compound, symmetry, theory, total magnetic moment [μB per formula unit]
BaMnCoAs2, I-4m2, r2SCAN, 0.00